When tetragonal La2HfN3F (No. 129) is calculated with PBE, the density is 7.50 g/cm³, the energy above competing phases is -74 meV/atom and the cohesive energy is 6.55 eV/atom.
We ran r2SCAN+rVV10 on tetragonal Zn4SbTe2Br (No. 82) and found that its density is 5.31 g/cm³, its energy above competing phases is 46 meV/atom and its cohesive energy is 2.43 eV/atom.
When monoclinic Li4Cr2Ti3O11 (No. 12) is calculated with r2SCAN, the density is 3.85 g/cm³, the energy above competing phases is 71 meV/atom and the cohesive energy is 5.69 eV/atom.
When trigonal Ti2CTe2 (No. 164) is calculated with r2SCAN+rVV10, the density is 6.38 g/cm³, the energy above competing phases is 133 meV/atom, the cohesive energy is 5.28 eV/atom and the states at Fermi level is 0.84 per eV per atom.
When monoclinic NaBaBO3 (No. 12) is calculated with r2SCAN, the density is 4.50 g/cm³ and the cohesive energy is 5.71 eV/atom.
When monoclinic Zn2(NH2)N (No. 5) is calculated with r2SCAN, the density is 4.14 g/cm³.
We ran r2SCAN+U on monoclinic K2Fe(CO3)2 (No. 12) and found that its density is 3.14 g/cm³ and its energy above competing phases is -7 meV/atom.
We ran r2SCAN+rVV10 on tetragonal Th2Sb2AsS (No. 129) and found that its density is 8.77 g/cm³, its energy above competing phases is -6 meV/atom, its cohesive energy is 5.48 eV/atom and its states at Fermi level is 0.26 per eV per atom.
When orthorhombic Zr2Fe3Si4 (No. 64) is calculated with r2SCAN, the density is 6.19 g/cm³, the energy above competing phases is 37 meV/atom, the cohesive energy is 5.45 eV/atom and the states at Fermi level is 0.50 per eV per atom.
When monoclinic Li2BiInS4 (No. 15) is calculated with r2SCAN, the density is 4.73 g/cm³ and the cohesive energy is 3.40 eV/atom.
When orthorhombic NpRuB4 (No. 55) is calculated with r2SCAN, the density is 10.27 g/cm³, the energy above competing phases is -59 meV/atom, the cohesive energy is 6.50 eV/atom and the states at Fermi level is 0.42 per eV per atom.
We ran r2SCAN+rVV10 on Cs2MoBr6 (I4/mmm) and found that its density is 4.63 g/cm³, its energy above competing phases is -52 meV/atom and its cohesive energy is 3.22 eV/atom.
We ran r2SCAN on trigonal Sb4O5 (No. 156) and found that its density is 4.95 g/cm³, its energy above competing phases is 37 meV/atom and its cohesive energy is 3.97 eV/atom.
We ran r2SCAN on K2LaS4Cl (I-42d) and found that its density is 2.76 g/cm³ and its cohesive energy is 3.96 eV/atom.
When Ca2Pd3Be (R-3m) is calculated with r2SCAN, the density is 6.46 g/cm³, the energy above competing phases is 25 meV/atom, the cohesive energy is 4.01 eV/atom and the states at Fermi level is 0.30 per eV per atom.
We ran r2SCAN on Heusler LuPd2In and found that its density is 11.29 g/cm³, its energy above competing phases is -50 meV/atom, its cohesive energy is 4.62 eV/atom and its states at Fermi level is 0.43 per eV per atom.